Simulation summary

Compound	Space group	System	Theory	Remark	Result
Ag₂BO₂F	#63	-	DFT (r2SCAN)	-	zz component of the O electric-field-gradient tensor in its principal axis system 6.45 ×10²¹ V/m²; (Vxx − Vyy)/Vzz at the O site 0.25; O quadrupolar coupling constant CQ (absolute value) 4.00 MHz; highest O NQR frequency 1.18 MHz; zz component of the F electric-field-gradient tensor in its principal axis system 14.1 ×10²¹ V/m²; (Vxx − Vyy)/Vzz at the F site 0.33
Ba₄LaTa₃O₁₂	#229	-	DFT (r2SCAN)	-	volume per atom 15 A^3/atom
TlCuFe₂Se₂S₂	#119	transition: Néel	r2SCAN fit to orders	-	Néel temperature in the mean-field approximation from a fit to the energies of magnetic configurations 1559 K; θCW (fit to energies of magnetic configurations) -1820 K
CaCuPt₂O₆	#12	-	r2SCAN+U	-	compression modulus 100 GPa
HfRhGa	P-62m	-	DFT (r2SCAN)	-	ΔEf -0.9 eV atom⁻¹
NaPt₄Ge₂	#136	-	r2SCAN, harmonic	-	RMS displacement of Ge along one axis at 298 K (r2SCAN) 0.0803 Å
SrCa3O4	Pm-3m	Ca vacancy	r2SCAN with HSE06 band edges	-	zero-phonon line energy E_ZPL for capture of an electron by the defect with charge -1 3.86 eV; E_rel (e⁻ capture at q = -1) 0.79 eV; mean phonon energy Eph for capture of an electron by the -1 charge state 48 meV; lower bound on the electron–phonon coupling strength (Huang–Rhys S) for electron capture at defect charge -1 16.4; classical activation energy for non-radiative electron capture by a centre of charge -1 3.01 eV; emission maximum assuming radiative electron capture by a center of charge -1 3.08 eV
BaAsN	#12	-	r2SCAN+rVV10	-	colour parameter L* 50; color coordinate a* 2; colour coordinate b* -15; CIE 1976 a,b chroma 15
CdTe(001) covered by YCu₂	-	-	r2SCAN with HSE06 band edges	this method failed its lab check	electron Schottky barrier 0.26 eV; hole Schottky barrier 0.98 eV
CoCrS₂Br₂	-	two-dimensional (2D) nanosheet, uniaxial strain εxx = +2%, x ∥ shortest lattice vector	DFT-PBEsol	-	in-plane transverse strain -0.176 %
SnHfSi₂O₈	#65	lattice fixed to that of SnGeSi₂O₈	hybrid DFT (HSE06)	-	computed band gap 5.5 eV
RbY5Se8	C2/m	-	r2SCAN+rVV10	-	computed Eg^dir 2.15 eV
Ca₂TiTaO₆	#12	-	r2SCAN+U shifted to the HSE06 gap	-	computed E_onset − Eg 0.80 eV; lowest photon energy with direct absorption coefficient α_dir ≥ 10 μm⁻¹ 2.92 eV; optical absorption coefficient for vertical transitions at a wavelength of 589 nm 0.56 per μm; photovoltaic efficiency limit of a 0.5 μm film from direct optical transitions 12.5 %
Sc2IrZn	P4/mmm	-	DFT (r2SCAN)	-	ε2 at 0.5 eV excluding the intraband (Drude) term 34; ε2 at 0.75 eV excluding the intraband (Drude) term 32; ε2 at 1 eV excluding the intraband (Drude) term 31; ε2 at 1.25 eV excluding the intraband (Drude) term 24; ε2 at 1.5 eV excluding the intraband (Drude) term 26; ε2 at 2 eV excluding the intraband (Drude) term 15
Sr₂NBr (strontium nitride bromide)	#166	conduction electrons	r2SCAN + spin-orbit coupling	-	peak relaxation-time-normalized power factor at room temperature 11 ×10¹⁰ W/(m K² s); peak relaxation-time-normalized power factor at 600 K 34 ×10¹⁰ W/(m K² s); peak relaxation-time-normalized power factor at 900 K 62 ×10¹⁰ W/(m K² s)
Na3CuO3	P42/mnm	-	hybrid DFT (HSE06)	-	computed Eg^dir 2.78 eV; computed energy gap including spin-orbit interaction 2.78 eV
CoRuNi₄Zn₂C₂	#139	-	hybrid DFT (HSE06)	-	DOS within ~0.2 eV of EF 0.273 states/eV per atom; modulus of rigidity (Hill average) 104.0 GPa; VRH Young's modulus 270.6 GPa; elastic stiffness constant C11 317.1 GPa; elastic stiffness constant C12 190.0 GPa; elastic stiffness constant C13 129.4 GPa
Li₃CdTl₂	#123	-	Ziman's formula (on r2SCAN's electron-phonon coupling, with PBEsol's spin-orbit correction)	-	(1/ρ)(dρ/dT) of the phonon-limited resistivity at room temperature in r2SCAN with any SOC correction 0.347 % per K
K₃PtH₅	#127	-	DFT (r2SCAN)	-	cohesion energy calculated with SO coupling 2.59 eV atom⁻¹
In2TiO5	Pnma	-	DFT (r2SCAN)	-	C44 82.5 GPa; C55 80.8 GPa; C66 89.3 GPa
KSe3	C2	-	r2SCAN and r2SCAN+rVV10	-	high-frequency dielectric constant 7.50; ionic part of the relative permittivity 4.87; n 2.74; optical anisotropy Δn 1.013; sub-bandgap reflectance 0.216; electronic contribution to the polarizability 19.9 Å³ per formula unit
TaPtGa	F-43m	interstitial H	r2SCAN with HSE06 band edges	-	(+1/−1) defect level above the top of the valence band 1.18 eV; (+1/−1) defect level below the bottom of the conduction band 0.45 eV
CaRhSi	P21/c	-	DFT (r2SCAN)	-	reflectance trough wavelength 520 nm; reflectivity at the dip wavelength 45 %
Cu4Zn3Ga2	R-3m	-	DFT (r2SCAN)	-	density of states at the Fermi energy 0.25 per eV per atom